Computed values

Calculations on a Sb-for-Te substitution in CdZnBe₂Te₄ (space group I-4) with the study of a defect (r2SCAN+rVV10, along one configuration coordinate) yield a room-temperature linewidth of the acceptor emission band of 0.28 eV and a total Huang-Rhys (HR) factor of the defect centre of 9.1.